According to r2SCAN, monoclinic La₃Pt₄Ge₂ [No. 12] has a density of states at the Fermi level of 0.57 per eV per atom.

According to r2SCAN+rVV10, monoclinic Sr₃PdBi₃ [No. 12] has a density of states at the Fermi level of 0.43 per eV per atom.

At the r2SCAN level, Sc4CoPd3 [P4/mmm] shows a density of states at the Fermi level of 0.51 per eV per atom.

According to r2SCAN, NpIrAl4Si2 [P4/mmm] has a density of states at the Fermi level of 0.28 per eV per atom.

At the r2SCAN level, orthorhombic PdAgAu₆ [No. 38] shows a density of states at the Fermi level of 0.31 per eV per atom.

According to r2SCAN, tetragonal Ti₄CrRh₃ [No. 123] has a density of states at the Fermi level of 0.79 per eV per atom.

According to r2SCAN, Zr2VRu5B2 [P4/mbm] has a density of states at the Fermi level of 0.30 per eV per atom.

At the r2SCAN level, V5WMo2 [Pbam] shows a density of states at the Fermi level of 0.78 per eV per atom.

According to r2SCAN, tetragonal HfZrTa₂Si₂ [No. 107] has a density of states at the Fermi level of 0.40 per eV per atom.

At the r2SCAN level, orthorhombic ZrVRu [No. 74] shows a density of states at the Fermi level of 0.76 per eV per atom.

According to r2SCAN, orthorhombic ordered In₁.₅Ga₄.₅Sn [No. 71] has a density of states at the Fermi level of 0.37 per eV per atom.

At the r2SCAN level, orthorhombic BaRh₃Si₂ [No. 74] shows a density of states at the Fermi level of 0.33 per eV per atom.